| Compound | Symmetry | Theory | Result |
|---|---|---|---|
| strontium tin lead silicide (Sr₂SnPbSi) | #6 | r²SCAN | unit cell volume (5 atoms) 156.5 Å³; volume per atom 31.31 Å³ |
| hcp Rh | - | r²SCAN | unit cell volume (2 atoms) 27.63 Å³ |
| YSc2N | R-3m | GGA-PBEsol | unit cell volume (hexagonal axes, 12 atoms) 228.3 Å³ |
| rutile TiO₂ | #136 | GGA-PBEsol | unit cell volume 62.11 Å³; number of atoms in the cell 6 |
| platinum indium selenide (PtIn₂Se₅) | #80 | r2SCAN+rVV10 | unit cell volume 3283 Å³; number of formula units Z 16 |
| Sc₂TiPt₃ intermetallic | #164 | GGA-PBEsol | unit cell volume (6 atoms) 100.5 Å³; volume per atom 16.75 Å³ |
| copper gallium titanium oxide (CuGaTi₂O₆) | #146 | MACE-MPA-0 (machine-learned potential) | unit cell volume (hexagonal axes) 316.7 Å³; number of formula units Z 3; volume per atom 10.56 Å³ |
| silver gallium iodide (AgGaI₄) | #82 | r²SCAN | unit cell volume 495.1 Å³; number of atoms in the cell 12 |
| Hf3CN2 | P21/m | GGA-PBEsol | unit cell volume (Z = 2) 139.6 Å³; volume per atom 11.63 Å³ |
| Ba2CuScO4 | P4/mmm | HSE06 | unit cell volume (Z = 1) 135.9 Å³; volume per atom 16.99 Å³ |
| Cu₂SnTe₂S | #44 | r2SCAN+rVV10 | unit cell volume 302.5 Å³; number of formula units Z 2 |
| B2 VRu | - | LAK | unit cell volume 27.75 Å³; number of atoms in the cell 2 |